{"compound": "AgCrSnCl6", "space_group": "P312", "method": "r2SCAN+U+rVV10", "electric field gradient Vzz at Sn [×10²¹ V/m²]": -0.60, "electric field gradient asymmetry η at the tin nucleus": 0.00, "electric field gradient Vzz at Cl [×10²¹ V/m²]": 12.6, "electric field gradient asymmetry η at the chlorine nucleus": 0.78, "magnitude of CQ(Cl) [MHz]": 25.0, "highest-frequency Cl NQR line [MHz]": 13.7}
{"compound": "CrPO4·H2O", "space_group": "C2/c", "method": "r2SCAN+U", "electric field gradient Vzz at Cr [×10²¹ V/m²]": 8.04, "electric field gradient asymmetry η at the chromium nucleus": 0.43, "magnitude of CQ(Cr) [MHz]": 29.2, "highest-frequency Cr NQR line [MHz]": 15.0, "electric field gradient Vzz at H [×10²¹ V/m²]": 2.01, "electric field gradient asymmetry η at the hydrogen nucleus": 0.07}
{"compound": "Ag2Cr2AsS6", "space_group": "C2/m", "method": "r2SCAN", "electric field gradient Vzz at Ag [×10²¹ V/m²]": -18.8, "electric field gradient asymmetry η at the silver nucleus": 0.08, "electric field gradient Vzz at Cr [×10²¹ V/m²]": 2.03, "electric field gradient asymmetry η at the chromium nucleus": 0.47, "magnitude of CQ(Cr) [MHz]": 7.37, "highest-frequency Cr NQR line [MHz]": 3.82}
{"compound": "C9H20Cl4N4O2Si", "space_group": "P21", "method": "r2SCAN+rVV10", "electric field gradient Vzz at Si [×10²¹ V/m²]": -6.46, "electric field gradient asymmetry η at the silicon nucleus": 0.75}
{"compound": "Ni9Zr2Y", "space_group": "P4/mmm", "method": "r2SCAN", "electric field gradient Vzz at Y [×10²¹ V/m²]": -0.97, "electric field gradient asymmetry η at the yttrium nucleus": 0.00, "electric field gradient Vzz at Zr [×10²¹ V/m²]": 0.12, "electric field gradient asymmetry η at the zirconium nucleus": 0.00, "magnitude of CQ(Zr) [MHz]": 0.515, "highest-frequency Zr NQR line [MHz]": 0.155}
{"compound": "SrPt2SnSb", "space_group": "P4/nmm", "method": "r2SCAN", "electric field gradient Vzz at Sr [×10²¹ V/m²]": 0.96, "electric field gradient asymmetry η at the strontium nucleus": 0.00, "magnitude of CQ(Sr) [MHz]": 7.08, "highest-frequency Sr NQR line [MHz]": 1.18, "electric field gradient Vzz at Sn [×10²¹ V/m²]": -9.87, "electric field gradient asymmetry η at the tin nucleus": 0.00}
{"compound": "Pd9Nb2Sc", "space_group": "P4/mmm", "method": "r2SCAN", "electric field gradient Vzz at Sc [×10²¹ V/m²]": 0.05, "electric field gradient asymmetry η at the scandium nucleus": 0.00, "magnitude of CQ(Sc) [MHz]": 0.262, "highest-frequency Sc NQR line [MHz]": 0.056, "electric field gradient Vzz at Nb [×10²¹ V/m²]": 1.27, "electric field gradient asymmetry η at the niobium nucleus": 0.00}
{"compound": "BaSbF6", "space_group": "C2/m", "method": "r2SCAN", "electric field gradient Vzz at Ba [×10²¹ V/m²]": 0.158, "electric field gradient asymmetry η at the barium nucleus": 0.27, "magnitude of CQ(Ba) [MHz]": 0.901, "highest-frequency Ba NQR line [MHz]": 0.456, "electric field gradient Vzz at Sb [×10²¹ V/m²]": 0.037, "electric field gradient asymmetry η at the antimony nucleus": 0.14}
{"compound": "Li4NAt", "space_group": "Pbcm", "method": "r2SCAN", "electric field gradient Vzz at N [×10²¹ V/m²]": 1.35, "electric field gradient asymmetry η at the nitrogen nucleus": 0.95, "magnitude of CQ(N) [MHz]": 0.668, "highest-frequency N NQR line [MHz]": 0.660, "electric field gradient Vzz at At [×10²¹ V/m²]": -22.2, "electric field gradient asymmetry η at the astatine nucleus": 0.35}
{"compound": "Ga2CuY2", "space_group": "P4/mbm", "method": "r2SCAN", "electric field gradient Vzz at Ga [×10²¹ V/m²]": -9.19, "electric field gradient asymmetry η at the gallium nucleus": 0.16, "magnitude of CQ(Ga) [MHz]": 38.0, "highest-frequency Ga NQR line [MHz]": 19.1}
{"compound": "C16H14MnN3O4", "space_group": "P-1", "method": "r2SCAN+rVV10", "electric field gradient Vzz at Mn [×10²¹ V/m²]": 4.03, "electric field gradient asymmetry η at the manganese nucleus": 0.25, "magnitude of CQ(Mn) [MHz]": 32.2, "highest-frequency Mn NQR line [MHz]": 9.53}
{"compound": "AgZrHf2N", "space_group": "P4/mmm", "method": "r2SCAN", "electric field gradient Vzz at Hf [×10²¹ V/m²]": -35.1, "electric field gradient asymmetry η at the hafnium nucleus": 0.06, "magnitude of CQ(Hf) [MHz]": 2864, "highest-frequency Hf NQR line [MHz]": 614, "electric field gradient Vzz at Zr [×10²¹ V/m²]": -13.0, "electric field gradient asymmetry η at the zirconium nucleus": 0.00}
{"compound": "C9H13FN6O3", "space_group": "P-1", "method": "r2SCAN+rVV10", "electric field gradient Vzz at F [×10²¹ V/m²]": 28.5, "electric field gradient asymmetry η at the fluorine nucleus": 0.09}
{"compound": "Ti3NbN", "space_group": "C2/m", "method": "r2SCAN", "electric field gradient Vzz at Nb [×10²¹ V/m²]": -12.0, "electric field gradient asymmetry η at the niobium nucleus": 0.18, "magnitude of CQ(Nb) [MHz]": 92.5, "highest-frequency Nb NQR line [MHz]": 15.4, "electric field gradient Vzz at N [×10²¹ V/m²]": 1.36, "electric field gradient asymmetry η at the nitrogen nucleus": 0.98}
{"compound": "Sr3Pd8Bi", "space_group": "R3m", "method": "r2SCAN", "electric field gradient Vzz at Bi [×10²¹ V/m²]": 12.5, "electric field gradient asymmetry η at the bismuth nucleus": 0.00, "magnitude of CQ(Bi) [MHz]": 128, "highest-frequency Bi NQR line [MHz]": 21.3}
{"compound": "NaMo(SO4)2", "space_group": "P-3", "method": "r2SCAN+U", "electric field gradient Vzz at Na [×10²¹ V/m²]": 0.50, "electric field gradient asymmetry η at the sodium nucleus": 0.00, "magnitude of CQ(Na) [MHz]": 1.25, "highest-frequency Na NQR line [MHz]": 0.626, "electric field gradient Vzz at Mo [×10²¹ V/m²]": -3.50, "electric field gradient asymmetry η at the molybdenum nucleus": 0.00}
{"compound": "Co2ScP2", "space_group": "P4/nmm", "method": "r2SCAN", "electric field gradient Vzz at Sc [×10²¹ V/m²]": 0.29, "electric field gradient asymmetry η at the scandium nucleus": 0.00, "magnitude of CQ(Sc) [MHz]": 1.53, "highest-frequency Sc NQR line [MHz]": 0.327}
{"compound": "SrScRh6B4", "space_group": "Pmmm", "method": "r2SCAN", "electric field gradient Vzz at Sr [×10²¹ V/m²]": 18.5, "electric field gradient asymmetry η at the strontium nucleus": 0.08, "magnitude of CQ(Sr) [MHz]": 136, "highest-frequency Sr NQR line [MHz]": 22.7, "electric field gradient Vzz at Sc [×10²¹ V/m²]": -1.17, "electric field gradient asymmetry η at the scandium nucleus": 0.99}
{"compound": "Zn3Y3Si", "space_group": "Imm2", "method": "r2SCAN", "electric field gradient Vzz at Si [×10²¹ V/m²]": -1.34, "electric field gradient asymmetry η at the silicon nucleus": 0.41}
{"compound": "TiCr2La2RaO9", "space_group": "Cmmm", "method": "r2SCAN+U", "electric field gradient Vzz at Cr [×10²¹ V/m²]": 0.85, "electric field gradient asymmetry η at the chromium nucleus": 0.44, "magnitude of CQ(Cr) [MHz]": 3.08, "highest-frequency Cr NQR line [MHz]": 1.59, "electric field gradient Vzz at Ti [×10²¹ V/m²]": -1.58, "electric field gradient asymmetry η at the titanium nucleus": 0.65}
{"compound": "CoNdGe3", "space_group": "I4mm", "method": "r2SCAN", "electric field gradient Vzz at Co [×10²¹ V/m²]": -2.68, "electric field gradient asymmetry η at the cobalt nucleus": 0.00, "magnitude of CQ(Co) [MHz]": 27.2, "highest-frequency Co NQR line [MHz]": 5.83}
{"compound": "Sn6MgCa", "space_group": "P4/mmm", "method": "r2SCAN", "electric field gradient Vzz at Ca [×10²¹ V/m²]": 0.41, "electric field gradient asymmetry η at the calcium nucleus": 0.00, "magnitude of CQ(Ca) [MHz]": 0.406, "highest-frequency Ca NQR line [MHz]": 0.087, "electric field gradient Vzz at Mg [×10²¹ V/m²]": -0.03}
{"compound": "InCu2GeTe4", "space_group": "I-42m", "method": "r2SCAN+rVV10", "electric field gradient Vzz at Te [×10²¹ V/m²]": -26.5, "electric field gradient asymmetry η at the tellurium nucleus": 0.72}
{"compound": "Zn2La", "space_group": "Fd-3m", "method": "r2SCAN", "electric field gradient Vzz at La [×10²¹ V/m²]": 0.00, "electric field gradient Vzz at Zn [×10²¹ V/m²]": 2.64, "electric field gradient asymmetry η at the zinc nucleus": 0.00, "magnitude of CQ(Zn) [MHz]": 7.77, "highest-frequency Zn NQR line [MHz]": 2.33}
{"compound": "K2TlCdBr6", "space_group": "P21/c", "method": "r2SCAN+rVV10", "electric field gradient Vzz at Cd [×10²¹ V/m²]": 1.61, "electric field gradient asymmetry η at the cadmium nucleus": 0.32}
{"compound": "Zr6SrO2F22", "space_group": "P63mc", "method": "r2SCAN", "electric field gradient Vzz at Sr [×10²¹ V/m²]": -0.25, "electric field gradient asymmetry η at the strontium nucleus": 0.00, "magnitude of CQ(Sr) [MHz]": 1.83, "highest-frequency Sr NQR line [MHz]": 0.306}
{"compound": "PbC10N2H8Br2", "space_group": "C2/m", "method": "r2SCAN+rVV10", "electric field gradient Vzz at Br [×10²¹ V/m²]": -10.2, "electric field gradient asymmetry η at the bromine nucleus": 0.43, "magnitude of CQ(Br) [MHz]": 76.2, "highest-frequency Br NQR line [MHz]": 39.2}
{"compound": "BiKCs2F6", "space_group": "Fm-3m", "method": "r2SCAN", "electric field gradient Vzz at Cs [×10²¹ V/m²]": 0.00, "electric field gradient Vzz at K [×10²¹ V/m²]": 0.00, "electric field gradient Vzz at Bi [×10²¹ V/m²]": 0.00, "electric field gradient Vzz at F [×10²¹ V/m²]": 3.35, "electric field gradient asymmetry η at the fluorine nucleus": 0.00}
{"compound": "MnAgIO6", "space_group": "P312", "method": "r2SCAN", "electric field gradient Vzz at Ag [×10²¹ V/m²]": -3.21, "electric field gradient asymmetry η at the silver nucleus": 0.02, "electric field gradient Vzz at Mn [×10²¹ V/m²]": 1.35, "electric field gradient asymmetry η at the manganese nucleus": 0.04, "magnitude of CQ(Mn) [MHz]": 10.8, "highest-frequency Mn NQR line [MHz]": 3.23}
{"compound": "CuAgZn", "space_group": "Imm2", "method": "r2SCAN", "electric field gradient Vzz at Cu [×10²¹ V/m²]": -0.13, "electric field gradient asymmetry η at the copper nucleus": 0.65, "magnitude of CQ(Cu) [MHz]": 0.698, "highest-frequency Cu NQR line [MHz]": 0.372, "electric field gradient Vzz at Ag [×10²¹ V/m²]": -1.59, "electric field gradient asymmetry η at the silver nucleus": 0.25}
{"compound": "AlZn2Zr2", "space_group": "P4/mbm", "method": "r2SCAN", "electric field gradient Vzz at Zr [×10²¹ V/m²]": -8.79, "electric field gradient asymmetry η at the zirconium nucleus": 0.41, "magnitude of CQ(Zr) [MHz]": 37.4, "highest-frequency Zr NQR line [MHz]": 10.9, "electric field gradient Vzz at Zn [×10²¹ V/m²]": -4.70, "electric field gradient asymmetry η at the zinc nucleus": 0.78}
{"compound": "MoTaC", "space_group": "P3m1", "method": "r2SCAN", "electric field gradient Vzz at Ta [×10²¹ V/m²]": -6.08, "electric field gradient asymmetry η at the tantalum nucleus": 0.00, "magnitude of CQ(Ta) [MHz]": 466, "highest-frequency Ta NQR line [MHz]": 99.8, "electric field gradient Vzz at Mo [×10²¹ V/m²]": -6.88, "electric field gradient asymmetry η at the molybdenum nucleus": 0.00}